Computed values

| Formula | Space group | Case | Functional | Remark | Result |
|---|---|---|---|---|---|
| ordered HgSe0.25Te0.75 | #160 | - | M06-2X | - | calculated smallest direct gap 1.896 eV |
| CaLaCo4B4 | #123 | Si at infinite dilution | r2SCAN | it replaces B; with a chemical potential of -0.79 eV for the replaced atom | heat of solution from its element -0.89 eV |
| BaSnSb | #129 | - | r²SCAN+rVV10 | - | resistivity times mean free path along worst axis 38.5 ×10⁻¹⁶ Ω m² |
| Fr2LiH3 | #63 | - | HSE06 | - | calculated least direct gap 3.78 eV; calculated band gap with spin-orbit coupling 3.68 eV; calculated least direct gap with spin-orbit coupling 3.73 eV |
| Ni2Ge3 | #62 | - | r2SCAN | - | calculated band gap 0.00 eV |
| BaEu2NiO5 | #71 | - | HSE06 | doubtful | calculated band gap 0.91 eV |
| V2CrRuN4 | #156 | [1-100] axis strained uniaxially by -3.6% | LAK | - | calculated band gap 0.00 eV |
| Ba3CuSb2O9 | #9 | - | r²SCAN+U | - | largest spin moment within a sphere 0.69 μB; best other order less best altermagnet -4.9 meV per magnetic atom |